compound  space group  theory  remark  theoretical electronic band gap [eV]  experiment
InNd4S9Sb  P43212  HSE06+D3  4f levels left out  3.03  InNd4S9Sb (tetragonal): band gap = 2.12 eV